Computed values

compound	space group	theory	result
GeSn2N4	P21/m	PET-OMAD-S+D3(BJ) (machine-learned potential)	unit-cell volume 208.8 Å³; number of atoms in the cell 14; volume per atom 14.91 Å³
wurtzite CuCl	P63mc	GFN1-xTB (tight binding)	unit-cell volume 83.67 Å³; number of formula units Z 2